We ran r2SCAN on the 189Os Mössbauer parameters of skutterudite LaOs4As12 and found that its Os IS (vs. 189Ir source) is 0.47 mm/s. When the 189Os Mössbauer spectrum of Gd3Os (Pnma) is calculated with r2SCAN, the Os IS (vs. 189Ir source) is -2.30 mm/s.